formula, space group, functional, result
tetragonal cuprous telluride, P4/nmm, rVV10, unit cell volume 108.5 Å³; number of formula units Z 2; volume per atom 18.08 Å³
cubic CuLi, Pm3̄m, HSE12s+SOC, volume of the conventional unit cell 26.90 Å³; number of atoms in the cell 2; volume per atom 13.45 Å³
LaPt2CuSi2, P-3m1, r2SCAN meta-GGA, cell volume V (6 atoms) 106.7 Å³
Pb2O3, P21/c, DFT (PBEsol), cell volume (20 atoms) 308.6 Å³
hexagonal Ca₃RhN₃, P6₃/m, r2SCAN meta-GGA, conventional cell volume 227.4 Å³; number of formula units Z 2
monoclinic ZrTa₂W₂Cr, C2/m, PET-OMat-S (machine-learned potential), unit-cell volume (Z = 2) 209.7 Å³; volume per atom 17.47 Å³
cubic Ba₃SiO, Pm3̄m, revTPSS, cell volume 152.9 Å³; number of formula units Z 1; volume per atom 30.57 Å³
tetragonal NaBGeO₄, I4̄, MACE-MPA-0+D3(BJ) (machine-learned potential), unit cell volume 163.3 Å³; number of formula units Z 2; volume per atom 11.67 Å³